Calculated properties

With DFT-LDA, we obtain for manganese aluminum boride MAB phase in #65 a net magnetic moment of 0.1 μB per atom.
Calculations on MgMo2O7 in P21/c with r2SCAN meta-GGA yield a net magnetic moment of 0.0 μB per atom.
Calculations on monoclinic Ba6Pt2Zn in #12 with r2SCAN meta-GGA (remark: the magnetic order is undecided) yield a net magnetic moment of 0.1 μB per atom.
Calculations on BaS3 in P-421m with HSE06 hybrid DFT yield a net magnetic moment of 0.0 μB per atom.
With rev-vdW-DF2, we obtain for rhombohedral TlSbO3 in #148 a net magnetic moment of 0.0 μB per atom.
With r2SCAN+rVV10, we obtain for orthorhombic CrGeOS in #38 a net magnetic moment of 0.0 μB per atom.
With r2SCAN meta-GGA, we obtain for SC16 GaAs in Pa-3 a net magnetic moment of 0.0 μB per atom.
With r2SCAN meta-GGA, we obtain for triclinic Sc2Ga5IrO12 in #2 a net magnetic moment of 0.0 μB per atom.
Calculations on LiAgPuO4 in Imma with r2SCAN+U yield a net magnetic moment of 0.3 μB per atom.
Calculations on hexagonal FeAm4OS6 in #186 with r2SCAN meta-GGA yield a net magnetic moment of 1.7 μB per atom.
With r2SCAN meta-GGA, we obtain for orthorhombic Mg2Pd7CdB2 in #65 a net magnetic moment of 0.0 μB per atom.
Calculations on cubic manganese diantimonide in #205 with r2SCAN meta-GGA yield a net magnetic moment of 1.0 μB per atom.
With r2SCAN meta-GGA, we obtain for tetragonal Mn2AuCuN in #123 a net magnetic moment of 0.0 μB per atom.
Calculations on cubic VNbFe4 in #216 (keeping the VReFe4 lattice) with r2SCAN meta-GGA (remark: doubtful: the cells may be in different spin or electronic states, so their differences needn't come from the stated change) yield a net magnetic moment of 1.5 μB per atom.
Calculations on PrNiSi in P4/nmm with r2SCAN meta-GGA (remark: 4f moments left out) yield a net magnetic moment of 0.0 μB per atom.
With DFT (PBEsol), we obtain for tetragonal VPd6Al in #123 (remark: the magnetic order is undecided) a net magnetic moment of 0.0 μB per atom.
With DFT (PBEsol), we obtain for L10 FeNi in #123 (under uniaxial strain of +2.4% in the [001] direction) a net magnetic moment of 1.6 μB per atom. Measurements on unstrained Fe0.5Ni0.5 (alloy, Fm-3m) find a saturation moment per atom of 1.56 μB (single crystal, 300 K, disordered, volume magnetization).
With HSE06 hybrid DFT, we obtain for a (100)-oriented tetragonal FeNbGe2 surface in #129 (d_slab = 7.2 Å) a net magnetic moment of 0.7 μB per atom.
With r2SCAN meta-GGA, we obtain for beta-NaFeO2-type zinc germanium nitride a net magnetic moment of 0.0 μB per atom.
Calculations on cubic Sc6Mg2CS in #225 with r2SCAN meta-GGA yield a net magnetic moment of 0.1 μB per atom.
With r2SCAN meta-GGA, we obtain for orthorhombic CaFe3O5 in #63 a net magnetic moment of 0.0 μB per atom.
Calculations on BaCo2GaAs in Cmme (2 + 2 superlattice) with v2-sregTM yield a net magnetic moment of 0.0 μB per atom.
Calculations on tetragonal UPdSb2 in #129 with DFT (PBEsol) yield a net magnetic moment of 0.0 μB per atom.
With DFT (PBEsol), we obtain for D03 triiron aluminide ((111) in-plane biaxial strain of +2.4%) a net magnetic moment of 1.5 μB per atom. Experiment gives unstrained Fe3Al (Fm-3m) a saturation moment per atom of 1.3 μB.